Compound & Space group & Theory & Remark & Result \\
\hline
Mg2Ga2Se4S & P-3m1, No. 164 & r2SCAN+rVV10 & - & E_above_hull 21 meV atom⁻¹; E_coh per atom 3.70 eV/atom; calculated density 4.40 g/cc \\
CaInGaO4 & Cmcm, No. 63 & r2SCAN meta-GGA & - & E_above_hull 95 meV atom⁻¹; E_coh per atom 4.94 eV/atom; calculated density 4.97 g/cc \\
KNaPdTe2 & Cmc21 & r2SCAN+rVV10 & - & E_above_hull 24 meV atom⁻¹; E_coh per atom 3.15 eV/atom; calculated density 4.75 g/cc; DFT+SOC formation energy -0.843 eV/atom \\
VBrCl2 & P-1 & r2SCAN+U+rVV10 & - & E_above_hull 38 meV atom⁻¹; calculated density 3.29 g/cc \\
Na3NdEr2Se6 & C2/m, No. 12 & r2SCAN+rVV10 & 4f levels left out & E_above_hull 5 meV atom⁻¹; calculated density 5.58 g/cc \\
TaO(AsO4) & Pnma & r2SCAN meta-GGA & - & E_above_hull 9 meV atom⁻¹; E_coh per atom 5.79 eV/atom; calculated density 5.05 g/cc; DFT+SOC formation energy -2.214 eV/atom \\
CsCaUI6 & P-31c & r2SCAN+U & - & E_above_hull 15 meV atom⁻¹; calculated density 4.00 g/cc \\
TlLuNb6Cl18 & R3 & r2SCAN meta-GGA & - & E_above_hull 0.0 meV atom⁻¹; E_coh per atom 4.33 eV/atom; calculated density 4.08 g/cc; DFT+SOC formation energy -1.695 eV/atom \\
Ag2TeS3 & Cmc21, No. 36 & r2SCAN+rVV10 & - & E_above_hull 56 meV atom⁻¹; E_coh per atom 3.04 eV/atom; calculated density 4.84 g/cc; DFT+SOC formation energy -0.022 eV/atom \\
CsIn2PuCl6 & C2, No. 5 & r2SCAN+U & - & E_above_hull 40 meV atom⁻¹; calculated density 3.57 g/cc \\
Tl3Ni2PaO6 & C2/m, No. 12 & r2SCAN+U & - & E_above_hull 151 meV atom⁻¹; calculated density 9.95 g/cc; DFT+SOC formation energy -1.678 eV/atom \\
La2BiO5 & C2, No. 5 & r2SCAN meta-GGA & - & E_above_hull 109 meV atom⁻¹; E_coh per atom 5.74 eV/atom; calculated density 6.95 g/cc; DFT+SOC formation energy -2.644 eV/atom \\